{"formula": "Al2HfTe5", "sg": "Pnma", "xc": "r2SCAN+rVV10", "ΔH_f [eV per atom]": -0.7}
{"formula": "trigonal CaLaPt₂Si₂", "sg": "P3̄m1, #164", "xc": "r²SCAN", "ΔH_f [eV per atom]": -1.1}
{"formula": "monoclinic K₂O₃Si", "sg": "P2₁/c, #14", "xc": "PBE0", "remark": "it relaxed far from the starting structure", "ΔH_f [eV per atom]": -2.4, "measured": "K2O3Si (phase not stated): formation enthalpy = -372.5 kcal/mol (298 K, crystalline, from the elements)"}
{"formula": "defect stannite HgIn₂Te₄", "xc": "HSE06", "ΔH_f [eV per atom]": -0.4}
{"formula": "orthorhombic O₅RbY₃", "sg": "Pnma, #62", "xc": "r²SCAN", "ΔH_f [eV per atom]": -3.4}
{"formula": "Sc2Zn3Ge", "sg": "Fmmm", "xc": "r²SCAN", "ΔH_f [eV per atom]": -0.5}
{"formula": "La6YMg", "sg": "P4/mmm", "xc": "r²SCAN", "ΔH_f [eV per atom]": 0.0}
{"formula": "monoclinic Al₄As₃BNP", "sg": "Cm, #8", "xc": "HSE06", "ΔH_f [eV per atom]": -0.3}